When an Ag1 Ge15 Se8 Te8(103) slab in P1 is calculated with DFT (r2SCAN), the surface energy is 0.24 J/m2. When Bi1 Pd8 Te2 in Cm is calculated with DFT (r2SCAN), the electrons per atom (filled shells, Pd 4d) is 9.4, the band centre from the Fermi level (filled shells, Pd 4d) is -2.83 eV, the electrons per atom (filled shells, Bi 6s) is 1.7, the band centre from the Fermi level (filled shells, Bi 6s) is -11.49 eV, the electrons per atom (filled shells, Bi 6p) is 3.1 and the band centre from the Fermi level (filled shells, Bi 6p) is -3.96 eV. When In1 La1 Zn3 in Cmme is calculated with DFT (r2SCAN), the electrons per atom (filled shells, La 5d) is 2.6, the band centre from the Fermi level (filled shells, La 5d) is -1.79 eV, the electrons per atom (filled shells, La 4f) is 0.1, the band centre from the Fermi level (filled shells, La 4f) is -1.38 eV, the electrons per atom (filled shells, Zn 3d) is 10 and the band centre from the Fermi level (filled shells, Zn 3d) is -7.28 eV. When amorphous Hf52Al48 oxynitride with 46% N is calculated with r2SCAN+rVV10 (remark: a learned potential made the glass), the density is 7.230 g/cm³, the Young's modulus is 177.006 GPa, the mean coordination of the cations is 5.104, the mean bond length is 2.017 Å and the formation energy is -2.541 eV/atom. We ran r2SCAN+U on Cd1 F6 Ni1 Rb2 in Fm-3m and found that its field gradient Vzz (Rb) is 0.00 ×10²¹ V/m², its field gradient Vzz (Cd) is 0.016 ×10²¹ V/m², its field gradient's asymmetry (Cd) is 0.00, its field gradient Vzz (Ni) is 0.00 ×10²¹ V/m², its field gradient Vzz (F) is 9.60 ×10²¹ V/m² and its field gradient's asymmetry (F) is 0.00. When Ag2 O7 Ru2 in C2/m is calculated with DFT (r2SCAN), the mean phonon frequency (Ag) is 98 cm-1, the mean phonon frequency (Ru) is 262 cm-1 and the mean phonon frequency (O) is 403 cm-1. When C10H8O2 in P21 is calculated with r2SCAN+rVV10, the gap slope with pressure is -63.2 meV/GPa, the calculated gap slope with log volume is 0.80 eV, the calculated least direct gap slope with log volume is 0.50 eV and the hydrostatic bulk modulus is 12.7 GPa. When a nitrogen vacancy defect (VN) in ordered Sc0.25Ga0.75N in Cm (2a position with (x, y, z) = (0.06, 0, 0.71)) is calculated with DD-RSH-CAM (remark: further charges may be stable), the transition level above valence band (+3/+2) is 0.93 eV, the transition level below conduction band (+3/+2) is 2.81 eV, the transition level above valence band (+2/+1) is 1.24 eV, the transition level below conduction band (+2/+1) is 2.50 eV, the transition level above valence band (+1/0) is 3.21 eV and the transition level below conduction band (+1/0) is 0.53 eV. We ran DFT (r2SCAN) on Co1 Ni1 Pt6 in P4/mmm and found that its colour CIELAB (L*) is 88, its colour CIELAB (a*) is 0.00, its colour CIELAB (b*) is 0.00 and its colour CIELAB (C*) is 0.00. When O in P42/mnm (at 1.5 GPa) is calculated with r2SCAN+D3(BJ), the largest spin moment on one atom is 0.658 μB. We ran hybrid DFT (HSE06) on nitrogen substituting for sulfur (NS) in Dy2 O1 S2 in P21/c (site multiplicity 4, Wyckoff letter e, coordinates 0.42 0.22 0.47) (remark: 4f levels left out) and found that its transition level above valence band (+3/+2) is 0.26 eV, its transition level below conduction band (+3/+2) is 3.29 eV, its transition level above valence band (+2/+1) is 0.42 eV, its transition level below conduction band (+2/+1) is 3.12 eV, its transition level above valence band (+1/-1) is 1.52 eV and its transition level below conduction band (+1/-1) is 2.03 eV. When In2 La3 Sc1 in Ibam is calculated with DFT (r2SCAN), the volume is 32.5 Å³/atom. We ran hybrid DFT (HSE06) on an ordered Hf0.5Zr0.5O2(102) slab in P-4m2 (outermost layer a half-occupied layer of O, subsurface a half-occupied layer of O and Zr, from the bulk band edges) and found that its surface ionization energy is 8.99 eV. We ran r2SCAN+rVV10 with HSE06 band edges on aluminum substituting for silicon (AlSi) in Sb2 Si1 Zn1 in I-42d (Δμ at the growth limit of lowest defect ΔHf) and found that its formation energy with Fermi level at valence band top (charge 0) is 0.20 eV and its formation energy with Fermi level at valence band top (charge -1) is 0.21 eV. When a cadmium-on-nitrogen antisite (CdN) in C1 Cd1 N2 in R-3m is calculated with hybrid DFT (HSE06) (remark: further charges may be stable), the transition level above valence band (+3/+1) is 1.00 eV, the transition level below conduction band (+3/+1) is 2.63 eV, the transition level above valence band (+1/0) is 2.09 eV, the transition level below conduction band (+1/0) is 1.54 eV, the transition level above valence band (0/-1) is 2.17 eV and the transition level below conduction band (0/-1) is 1.46 eV. We ran DD-RSH-CAM on carbon substituting for arsenic (CAs) in As4 Ca3 Cu2 Zn2 in P-3m1 (crystallographic site 2d, x/a = 1/3, y/b = 2/3, z/c = 0.39) and found that its transition level above valence band (0/-1) is 0.00 eV and its transition level below conduction band (0/-1) is 0.77 eV. We ran DFT (r2SCAN) on ScNi2Si in P63/mmc and found that its nearest neighbours (Ni–Si) is 2.34 Å and its nearest neighbours (Sc–Ni) is 2.67 Å. We ran DFT (r2SCAN) on silicon substituting for nitrogen (SiN) in Cu1 N1 O3 in R-3c (1 out of 8) and found that its lattice constant a is 4.740 Å, its lattice constant c is 15.48 Å, its mean distance from the doped site to its 3 nearest neighbours is 1.573 Å and its change in volume per atom is 1.567 %. When Mg1 Rh1 Sc2 in P4/mmm is calculated with DFT (r2SCAN), the colour CIELAB (L*) is 77, the colour CIELAB (a*) is -2, the colour CIELAB (b*) is 13 and the colour CIELAB (C*) is 14. We ran DFT (r2SCAN) on Cu2 Hf1 S2 Se1 in C2/m and found that its calculated least direct gap with spin-orbit coupling is 1.06 eV. We ran r2SCAN+SOC on B1 Pr1 Pt3 in P4mm (remark: The undoped crystal's own electrons and holes change the coefficient by 10 μV/K or more up to 10²¹ per cm³ at 300 K, up to 10²¹ at 600 K and up to 10²¹ at 900 K, and the second set's often at heavier doping and lower temperature too. Those values, of which some even have their sign reversed, hang on the overlap, and on giving electrons and holes the same relaxation time. r2SCAN can close a real gap. In the DFT code and without spin-orbit coupling, HSE06 gives these bands no gap) and found that its undoped Seebeck coefficient (a, 300 K) is 0 μV/K, its undoped Seebeck coefficient (a, 600 K) is 0 μV/K, its undoped Seebeck coefficient (a, 900 K) is 1 μV/K, its undoped Seebeck coefficient (c, 300 K) is -6 μV/K, its undoped Seebeck coefficient (c, 600 K) is -10 μV/K and its undoped Seebeck coefficient (c, 900 K) is -13 μV/K. When Ba1 F1 O2 Sb1 in Cmcm is calculated with DFT (r2SCAN), the nearest neighbours (Sb–O) is 2.04 Å, the nearest neighbours (Ba–O) is 2.73 Å and the nearest neighbours (Ba–F) is 2.93 Å. We ran DFT (r2SCAN) on Mg2Pd8As in P4/mmm and found that its shear modulus is 49.8 GPa, its Young's modulus is 134 GPa, its Poisson ratio is 0.35, its density is 9.45 g/cm³, its hydrostatic bulk modulus is 146 GPa and its universal anisotropy index is 0.61. When Cd3Zn3Se5Te in P3m1 (+0.8% biaxial strain in the (0001) plane) is calculated with GLLB-SC, the electron effective mass is 0.10 m_e.